First-principles data

According to r²SCAN, orthorhombic AlPt2Y2 (No. 71) has a nearest neighbours (Pt–Al) of 2.58 Å and a nearest neighbours (Y–Pt) of 2.98 Å.
At the r²SCAN level, orthorhombic N3NpPu2 (No. 71) shows a nearest neighbours (Np–N) of 2.43 Å and a nearest neighbours (Pu–N) of 2.48 Å.
According to r²SCAN, monoclinic Ca2O6PaRb3 (No. 12) has a nearest neighbours (Pa–O) of 2.21 Å, a nearest neighbours (Ca–O) of 2.41 Å and a nearest neighbours (Rb–O) of 2.87 Å.
At the r²SCAN level, La6Pt13Zn4 (Im-3m) shows a nearest neighbours (Pt–Zn) of 2.64 Å and a nearest neighbours (La–Pt) of 2.95 Å.
At the r²SCAN level, orthorhombic Rh5Si2Y (No. 71) shows a nearest neighbours (Rh–Si) of 2.29 Å and a nearest neighbours (Y–Rh) of 3.10 Å.
At the r²SCAN level, orthorhombic Fe6Ga6Tb (No. 71) shows a nearest neighbours (Fe–Fe) of 2.49 Å, a nearest neighbours (Fe–Ga) of 2.54 Å and a nearest neighbours (Tb–Ga) of 2.86 Å.
At the r²SCAN level, monoclinic As2PSeY4 (No. 10) shows a nearest neighbours (Y–As) of 2.85 Å, a nearest neighbours (Y–P) of 2.85 Å and a nearest neighbours (Y–Se) of 2.92 Å.
According to r²SCAN+rVV10, tetragonal BrCu2I (No. 122) has a nearest neighbours (Cu–Br) of 2.46 Å and a nearest neighbours (Cu–I) of 2.57 Å.